Crystal, Space group, Method, Remark, Result
monoclinic Nb4Ni, "C2/m, #12", PBEsol, -, volume of the unit cell 161.1 Å³; number of atoms in the cell 10
hcp lutetium, -, MACE-MPA-0 (machine-learned potential), -, unit cell volume (2 atoms) 58.11 Å³; volume per atom 29.05 Å³
tetragonal Tl2HgSiSe4, "I-42m, #121", PET-OMAD-S (machine-learned potential), -, conventional cell volume (16 atoms) 493.4 Å³
hexagonal NdIr3B2, "P6/mmm, #191", PBEsol, -, conventional cell volume 79.78 Å³; number of formula units Z 1
monoclinic Cu2SeO5, "C2/m, #12", MACE-MPA-0 (machine-learned potential), -, volume of the conventional unit cell 428.2 Å³; number of atoms in the cell 32; volume per atom 13.38 Å³
ZrMnPt, P4/nmm, PET-OMat-S (machine-learned potential), not the ground state, conventional cell volume (6 atoms) 105.0 Å³
tetragonal HfFeNiSi2, "I-4m2, #119", r2SCAN, -, unit cell volume 132.6 Å³; number of formula units Z 2
orthorhombic BaAu2GeS4, "I222, #23", r²SCAN+rVV10, -, conventional cell volume 394.2 Å³; number of atoms in the cell 16; volume per atom 24.64 Å³